Computed values

Zr6RhTe2 in P-62m, #189; r2SCAN; width of the hyperbolic range of photon energy 0.06 eV; chroma C* 4; lightness L* 79; redness a* 0.00; yellowness b* 4; least plasma energy over polarisations 1.82 eV
Pt3Si in I4/mcm, #140; r2SCAN; width of the hyperbolic range of photon energy 0.00 eV; chroma C* 4; lightness L* 79; redness a* -1; yellowness b* 4; least plasma energy over polarisations 2.24 eV
Li2PtCd in F-43m, #216; r2SCAN; width of the hyperbolic range of photon energy 0.00 eV; chroma C* 9; lightness L* 85; redness a* 5; yellowness b* 8; least plasma energy over polarisations 6.16 eV
Ca2AgSi3 in Fmmm, #69; r2SCAN; width of the hyperbolic range of photon energy 0.02 eV; chroma C* 4; lightness L* 71; redness a* -1; yellowness b* -4; least plasma energy over polarisations 1.61 eV
YNi2Zn in Fm-3m, #225; r2SCAN; width of the hyperbolic range of photon energy 0.00 eV; chroma C* 3; lightness L* 81; redness a* -2; yellowness b* -2; least plasma energy over polarisations 6.05 eV
Na2HgBi in Fm-3m; r2SCAN+rVV10; width of the hyperbolic range of photon energy 0.00 eV; chroma C* 2; lightness L* 77; redness a* 2; yellowness b* -2; least plasma energy over polarisations 5.09 eV
Sc3Hf2Se6 in C2/m, #12; r2SCAN+rVV10; width of the hyperbolic range of photon energy 0.00 eV; chroma C* 36; lightness L* 61; redness a* 19; yellowness b* 30; least plasma energy over polarisations 2.41 eV
Cu2Al in I4/mmm; r2SCAN; width of the hyperbolic range of photon energy 0.00 eV; chroma C* 16; lightness L* 77; redness a* 16; yellowness b* 3; least plasma energy over polarisations 6.47 eV
InTe2 in P-3m1; r2SCAN+rVV10; width of the hyperbolic range of photon energy 0.00 eV; chroma C* 6; lightness L* 82; redness a* -1; yellowness b* -6; least plasma energy over polarisations 5.23 eV
LuBiTe in P4/nmm, #129; r2SCAN; width of the hyperbolic range of photon energy 1.35 eV; chroma C* 12; lightness L* 64; redness a* 9; yellowness b* -8; least plasma energy over polarisations 1.33 eV
KTh2Te6 in I4/mmm, #139; r2SCAN; width of the hyperbolic range of photon energy 0.61 eV; chroma C* 9; lightness L* 66; redness a* 3; yellowness b* 9; least plasma energy over polarisations 0.21 eV
CaMgGa6B2 in P3m1, #156; r2SCAN; width of the hyperbolic range of photon energy 0.00 eV; chroma C* 0.00; lightness L* 92; redness a* 0.00; yellowness b* 0.00; least plasma energy over polarisations 1.80 eV
Mg5Pd in P4/mmm, #123; r2SCAN; width of the hyperbolic range of photon energy 0.00 eV; chroma C* 2; lightness L* 95; redness a* 1; yellowness b* 2; least plasma energy over polarisations 6.40 eV
Li2Mg2In in R-3m, #166; r2SCAN; width of the hyperbolic range of photon energy 0.00 eV; chroma C* 7; lightness L* 86; redness a* -4; yellowness b* -6; least plasma energy over polarisations 4.78 eV